Calculated properties

[r²SCAN+D3(BJ)] NbW2S8 in P-3m1: unit cell volume = 265.7 Å³, number of atoms in the cell = 11, volume per atom = 24.15 Å³
[GFN1-xTB (tight binding)] NbTi3O8 in C2/m: unit cell volume (24 atoms) = 226.6 Å³
[DFT (r2SCAN)] Mg2CdS2Te in Cm: unit cell volume = 254.4 Å³, number of formula units Z = 2, volume per atom = 21.20 Å³
[MACE-MPA-0 (machine-learned potential)] MoW3 in P4/mmm: unit-cell volume (4 atoms) = 63.70 Å³
[r²SCAN+rVV10] PdBi2 in Pa-3: unit cell volume (Z = 4) = 306.5 Å³, volume per atom = 25.54 Å³
[r²SCAN+rVV10] PbAl9P9Te2S36 in P1: cell volume V (57 atoms) = 1435 Å³, volume per atom = 25.17 Å³
[r²SCAN-L] Mo4GaSiC2 in P-6m2: unit cell volume = 105.5 Å³, number of atoms in the cell = 8, volume per atom = 13.19 Å³
[DFT (r2SCAN)] Hf3Rh4Si4 in Immm: volume of the conventional unit cell = 337.9 Å³, number of formula units Z = 2
[PET-MAD-S 1.6 (machine-learned potential)] CaAu4Sb2 in R-3m: unit cell volume (hexagonal axes, 21 atoms) = 475.8 Å³
[DFT (PBEsol)] RbK3Sn2I12 in P1: volume of the conventional unit cell (18 atoms) = 728.7 Å³, volume per atom = 40.48 Å³
[r²SCAN+SOC] TiIrAl4 in Cmmm: volume of the unit cell = 220.1 Å³, number of atoms in the cell = 12
[r²SCANh] Y2IrAlH12 in R3m: volume of the unit cell (hexagonal axes) = 471.8 Å³, number of atoms in the cell = 48
[mBEEF] Rb2SF4Cl2 in I4/m: unit cell volume (18 atoms) = 439.1 Å³, volume per atom = 24.40 Å³
[DFT (PBE)] YLuSi2O7 in C2: cell volume = 288.8 Å³, number of formula units Z = 2
[DFT (r2SCAN)] MnBe2 in P63/mmc: cell volume V = 112.1 Å³, number of atoms in the cell = 12, volume per atom = 9.340 Å³
[DFT (r2SCAN)] MgGaBi in F-43m: cell volume V = 319.4 Å³, number of atoms in the cell = 12